Calculations on α-scandium oxide hydroxide with r2SCAN+rVV10 yield an elastic shear modulus of 61 GPa and a Young's modulus of elasticity of 155 GPa.
With r2SCAN meta-GGA, we obtain for AuInNi in Imma an elastic shear modulus of 49.3 GPa, a Young's modulus of elasticity of 129 GPa, a Poisson's ratio of 0.31, a density of 11.2 g cm⁻³, a hydrostatic bulk modulus of 111 GPa and a universal elastic anisotropy index of 0.92.
Calculations on N<sub>5</sub>Ti<sub>8</sub> in P-4m2 with r2SCAN meta-GGA yield an elastic shear modulus of 105 GPa and a Young's modulus of elasticity of 271 GPa.
With r2SCAN meta-GGA, we obtain for Zn2SnSiSb4 in I-4 an elastic shear modulus of 30 GPa and a Young's modulus of elasticity of 76 GPa.
Calculations on Ag<sub>2</sub>Cr<sub>3</sub>NbS<sub>8</sub> in C2 with r2SCAN meta-GGA yield an elastic shear modulus of 23.0 GPa, a Young's modulus of elasticity of 63.4 GPa, a Poisson's ratio of 0.37, a density of 4.43 g cm⁻³, a hydrostatic bulk modulus of 84.3 GPa and a universal elastic anisotropy index of 0.99.
With r2SCAN meta-GGA, we obtain for CrPtGa in Cm an elastic shear modulus of 62.5 GPa, a Young's modulus of elasticity of 164 GPa, a Poisson's ratio of 0.32, a density of 12 g cm⁻³, a hydrostatic bulk modulus of 146 GPa and a universal elastic anisotropy index of 0.77.
Calculations on Sc4NbCo5 in P4/mmm with r2SCAN meta-GGA yield an elastic shear modulus of 67.3 GPa, a Young's modulus of elasticity of 169 GPa, a Poisson's ratio of 0.25, a density of 6.11 g cm⁻³, a hydrostatic bulk modulus of 114 GPa and a universal elastic anisotropy index of 0.01.
With r2SCAN meta-GGA, we obtain for Cu<sub>2</sub>HfSn<sub>2</sub>Y in P-3m1 an elastic shear modulus of 56.3 GPa, a Young's modulus of elasticity of 141 GPa, a Poisson's ratio of 0.25, a density of 8.68 g cm⁻³, a hydrostatic bulk modulus of 91.5 GPa and a universal elastic anisotropy index of 0.66.
Calculations on Ni<sub>4</sub>PdZr in F-43m with r2SCAN meta-GGA yield an elastic shear modulus of 97 GPa and a Young's modulus of elasticity of 250 GPa.
With r2SCAN meta-GGA, we obtain for Mn<sub>9</sub>Nb<sub>2</sub>Sc in C2/m an elastic shear modulus of 75.7 GPa, a Young's modulus of elasticity of 173 GPa, a Poisson's ratio of 0.14, a density of 6.65 g cm⁻³, a hydrostatic bulk modulus of 79.6 GPa and a universal elastic anisotropy index of 0.15.
Calculations on AuBa<sub>2</sub>Mg in R3m with r2SCAN+rVV10 yield an elastic shear modulus of 4.3 GPa, a Young's modulus of elasticity of 11.8 GPa, a Poisson's ratio of 0.38, a density of 5.01 g cm⁻³, a hydrostatic bulk modulus of 14.6 GPa and a universal elastic anisotropy index of 2.2.
Calculations on Ga<sub>2</sub>Ta<sub>2</sub>W in P4/mbm with r2SCAN meta-GGA yield an elastic shear modulus of 112 GPa, a Young's modulus of elasticity of 286 GPa, a Poisson's ratio of 0.28, a density of 14.3 g cm⁻³, a hydrostatic bulk modulus of 215 GPa and a universal elastic anisotropy index of 0.78.